First-principles data

Rh2Ba6As (C2/m)
functional: r2SCAN+rVV10
elastic stiffness C44: 4.7 GPa
elastic stiffness C55: 12.2 GPa
elastic stiffness C66: 23.2 GPa
elastic stiffness C15: -3.7 GPa
elastic stiffness C25: -6.0 GPa
elastic stiffness C35: 10.0 GPa

brownmillerite Al2Ca2O5
functional: r2SCAN
elastic stiffness C11: 238 GPa
elastic stiffness C12: 139 GPa
elastic stiffness C13: 105 GPa
elastic stiffness C22: 276 GPa
elastic stiffness C23: 57.7 GPa
elastic stiffness C33: 285 GPa

Nb2MgO6 (C2/m)
functional: r2SCAN
elastic stiffness C46: -8.6 GPa

CoTi2As (P21/m)
functional: r2SCAN
elastic stiffness C44: 103 GPa
elastic stiffness C55: 71.8 GPa
elastic stiffness C66: 106 GPa
elastic stiffness C15: -18.6 GPa
elastic stiffness C35: -19.7 GPa